Q: What does WC give for HfPd3 (Pm-3m)?
A: The average DOS within approximately ±0.2 eV of the Fermi level is 0.250 states/eV per atom and the Fermi-surface average of vF is 2.890 10⁵ m/s.

Task: estimate the PBEsol result for tetragonal SrNiPb3 (I4mm) (on the lattice of SrNiGe3).
Answer: average DOS within approximately ±0.2 eV of the Fermi level 0.231 states/eV per atom

Q: What does MS-B86bl give for Ti3Sn (Pm-3m) (+2.4% biaxial strain in the (110) plane, other dimensions held)?
A: The average DOS within approximately ±0.2 eV of the Fermi level is 1.343 states/eV per atom, the Fermi-surface average of vF is 1.749 10⁵ m/s, the E_strain is 15.58 meV/atom and the mean in-plane stress σ∥ (positive = tensile) is 6.015 GPa.

Q: What does HISS give for hexagonal Zr2AlO (P63/mmc)?
A: The average DOS within approximately ±0.2 eV of the Fermi level is 0.384 states/eV per atom.

Q: What does MS2 give for monoclinic PTeSe3 (P21/m) (at 6 GPa) (remark: doubtful)?
A: The average DOS within approximately ±0.2 eV of the Fermi level is 0.377 states/eV per atom.

Q: What does PBEsol+SOC give for Mn4AuAl5 (P4/mmm)?
A: The average DOS within approximately ±0.2 eV of the Fermi level is 0.507 states/eV per atom, the highest spin moment of any atom is 2.223 μB and the maximum on-site orbital magnetic moment (absolute value) is 0.034 μB.

Task: estimate the HISS result for full-Heusler HfNi2Sn.
Answer: average DOS within approximately ±0.2 eV of the Fermi level 0.298 states/eV per atom and Fermi-surface average of vF 5.919 10⁵ m/s

Task: estimate the LDA result for tetragonal SrMg2PtGa (I4mm).
Answer: average DOS within approximately ±0.2 eV of the Fermi level 0.540 states/eV per atom

Q: What does LAK give for cubic KFeO3 (Pm-3m)?
A: The average DOS within approximately ±0.2 eV of the Fermi level is 0.362 states/eV per atom, the spin polarization near the Fermi level is -53.36 % and the highest spin moment of any atom is 3.199 μB.

Task: estimate the optPBE-vdW result for monoclinic Ta2V4FeIr (Pm) (+1% uniaxial strain along [010]).
Answer: average DOS within approximately ±0.2 eV of the Fermi level 0.722 states/eV per atom

Task: estimate the r²SCAN+rVV10 result for Zr2MnFeRu4 (I4/mmm).
Answer: average DOS within approximately ±0.2 eV of the Fermi level 0.570 states/eV per atom, spin polarization near the Fermi level 61.42 % and highest spin moment of any atom 3.744 μB

Task: estimate the r2SCAN result for trigonal GaGe2SbSe5 (P3m1).
Answer: average DOS within approximately ±0.2 eV of the Fermi level 0.231 states/eV per atom